r²SCAN run on ScMnGe2 (Pbam) finished: calculated density = 6.10 g/cm3, energy relative to competing phases = -25 meV/atom, E_coh = 4.31 eV per atom, total DOS at the Fermi energy = 0.37 per eV per atom